Computed values

Compound  Space group  Functional  Result
tetragonal La₂Ni₃CuP₄  P4̄m2  r2SCAN  energy above the convex hull 0.0 meV per atom; cohesive energy E_c 4.95 eV/atom; N(E_F) 0.31 per eV per atom; Sommerfeld constant without mass enhancement 7.4 mJ/(mol K²); density 6.79 g cm⁻³
cubic PdPtCuSb  F4̄3m  r2SCAN  energy above the convex hull 117 meV per atom; cohesive energy E_c 4.29 eV/atom; N(E_F) 0.40 per eV per atom; Sommerfeld constant without mass enhancement 3.80 mJ/(mol K²); density 12.73 g cm⁻³; heat of formation with spin-orbit effects included -0.208 eV/atom